Compound	Symmetry	Functional	Result
MgZr2In3	Cmmm, #65	r2SCAN meta-GGA	elastic constant C11 148 GPa; elastic constant C12 53.0 GPa; elastic constant C13 73.4 GPa; elastic constant C22 159 GPa; elastic constant C23 46.1 GPa; elastic constant C33 130 GPa
ordered Cd0.2Zn0.8Se0.8S0.2	Imm2, #44	r2SCAN meta-GGA	rms vibrational amplitude of cadmium along a single axis at T = 298 K 0.123 angstrom; rms vibrational amplitude of zinc along a single axis at T = 298 K 0.114 angstrom; rms vibrational amplitude of selenium along a single axis at T = 298 K 0.099 angstrom; rms vibrational amplitude of sulfur along a single axis at T = 298 K 0.104 angstrom